BiSn2Rb2P (space group P3m1, #156) by r2SCAN+rVV10 → volume of the unit cell (Z = 1) 212.6 Å³
Al2Ga6N5Sb3 (space group R3m, #160) by DFT-r2SCAN → volume of the unit cell (hexagonal axes, Z = 3) 820.2 Å³, volume per atom 17.09 Å³